Computed values

r2SCAN run on triclinic WLiO2 (space group P-1, no. 2) finished: magnetic moment = 0.00 μB/formula unit
r2SCAN run on Na2NiCoO4 (space group P2/c) finished: net magnetic moment = 0.00 μB/formula unit
r2SCAN run on tetragonal PbRh2Cr (space group I4/mmm, no. 139) finished: magnetic moment = 0.00 μB/formula unit
revTPSS run on FePd2Ni (space group P2/m) (remark: another spin order may be lower) finished: net magnetic moment = 4.42 μB/formula unit